Formula  Space group  System  measured  Theory  Result
wurtzite ZnSe  -  2 GPa  ZnSe (wurtzite, P63mc) at ambient pressure: band gap = 2.79 eV (0 K)  PBE0  calculated E_g^dir 3.124 eV
NbSmBa2O6  #225  -  -  DFT-r2SCAN  nearest-neighbour Nb–O distance 1.99 Å; nearest-neighbour Sm–O distance 2.29 Å; nearest-neighbour Ba–O distance 3.03 Å